{"compound": "Ba6SbB3S12", "space_group": "P21/c", "method": "r2SCAN0", "unit cell volume (Z = 4) [Å³]": 2282}
{"compound": "Mo2BaK2O8", "space_group": "R-3m", "method": "r2SCAN+rVV10", "unit cell volume (hexagonal axes) [Å³]": 649.3, "number of atoms in the cell": 39}
{"compound": "Rh2ZnSe4", "space_group": "C2/m", "method": "DFT-PBEsol", "unit cell volume [Å³]": 264.0, "number of formula units Z": 2}
{"compound": "Al3MgBa", "space_group": "F222", "method": "DFT-r2SCAN", "unit cell volume [Å³]": 504.4, "number of atoms in the cell": 20, "volume per atom [Å³]": 25.22}
{"compound": "olivine-type Cd2GeO4", "space_group": "Pnma", "method": "DFT-PBEsol", "unit cell volume [Å³]": 383.0, "number of atoms in the cell": 28, "volume per atom [Å³]": 13.68}
{"compound": "Ni4YC", "space_group": "P6/mmm", "method": "DFT-PBE", "unit cell volume (12 atoms) [Å³]": 146.4}
{"compound": "Cd2MgS2Te", "space_group": "Cm", "method": "DFT-r2SCAN", "unit cell volume (Z = 2) [Å³]": 331.0}
{"compound": "AlCu2Ag", "space_group": "P4/mmm", "method": "MACE-MPA-0 (machine-learned potential)", "unit cell volume (Z = 1) [Å³]": 56.20, "volume per atom [Å³]": 14.05}
{"compound": "BiInSeTe2", "space_group": "R3m", "method": "DFT (LDA)", "unit cell volume (hexagonal axes) [Å³]": 432.7, "number of formula units Z": 3}
{"compound": "MgH2WO5", "space_group": "P-1", "method": "DFT-PBE", "unit cell volume (18 atoms) [Å³]": 222.7}
{"compound": "Cd4Se3Te", "space_group": "P4/mmm", "method": "rev-vdW-DF2", "unit cell volume [Å³]": 195.8, "number of formula units Z": 1, "volume per atom [Å³]": 24.48}
{"compound": "PtHfS4", "space_group": "P2/m", "method": "MACE-MPA-0+D3(BJ) (machine-learned potential)", "unit cell volume (6 atoms) [Å³]": 119.6}
{"compound": "hcp Ni", "space_group": "P6_3/mmc", "method": "DFT-r2SCAN", "unit cell volume (2 atoms) [Å³]": 21.09, "volume per atom [Å³]": 10.55}
{"compound": "Pb3Cs4P4S15", "space_group": "P1", "method": "DFT-r2SCAN", "unit cell volume (26 atoms) [Å³]": 779.0}
{"compound": "Pb3Ge2HgTe6", "space_group": "C2/m", "method": "DFT-PBEsol", "unit cell volume (Z = 2) [Å³]": 711.5}
{"compound": "Co2CuIn", "space_group": "P4/mmm", "method": "DFT-PBEsol", "remark": "doubtful: it relaxed to a cell whose proportions differ from the given one's by over 8%", "unit cell volume [Å³]": 51.36, "number of atoms in the cell": 4, "volume per atom [Å³]": 12.84}